Simulation summary

Sr2ZnTe2F2 [P-4m2] by DFT-PBEsol => conventional cell volume 163.0 Å³, number of formula units Z 1
TiSiSb [P4/nmm] by DFT-r2SCAN => cell volume (Z = 2) 107.6 Å³, volume per atom 17.93 Å³